Calculated properties

formula	symmetry	theory	result
monoclinic Gd₂NiSi₂	C2/m, #12	GGA-PBE	cell volume 389.0 Å³; number of atoms in the cell 20
orthorhombic TcClF₃	Cmm2, #35	r2SCAN+rVV10	unit cell volume (20 atoms) 315.4 Å³
rhombohedral Zr₆In₄C₃H₂	R3m, #160	r²SCAN	volume of the unit cell (hexagonal axes) 753.8 Å³; number of formula units Z 3; volume per atom 16.75 Å³
MoPt3	Pm-3m	AM05	unit cell volume 59.75 Å³; number of formula units Z 1; volume per atom 14.94 Å³
Cd4TeSeS2	I-42m	r2SCAN+rVV10	cell volume 449.0 Å³; number of formula units Z 2; volume per atom 28.06 Å³
tetragonal Li₂BeIrO₄	P4/nmm, #129	r²SCAN	unit cell volume 173.8 Å³; number of atoms in the cell 16; volume per atom 10.86 Å³
YAuOS	Cmme	MACE-MPA-0+D3(BJ) (machine-learned potential)	unit cell volume 269.9 Å³; number of formula units Z 4
tetragonal ordered Sr₀.₅Ca₀.₅O	P-4m2, #115	MS-B86bl	volume of the unit cell 81.92 Å³; number of atoms in the cell 4; volume per atom 20.48 Å³
monoclinic YCuF₅	C2/c, #15	r²SCAN	volume of the conventional unit cell 404.0 Å³; number of formula units Z 4
rhombohedral Y₂Zn₁₇	R-3m, #166	GGA-PBE	volume of the unit cell (hexagonal axes) 919.1 Å³; number of atoms in the cell 57
orthorhombic Sn₄SSeTe₂	Cmmm, #65	GGA-PBEsol	volume of the conventional unit cell 449.9 Å³; number of formula units Z 2
PtSi2	Fm-3m	vdW-DF-C09	unit cell volume (12 atoms) 196.7 Å³